Simulation summary

compound  space group  functional  normalized volume derivative of the magnetic moment, (V/M)(dM/dV)  B [GPa]
FeCoRh2  P4/mmm  r²SCAN  0.23  215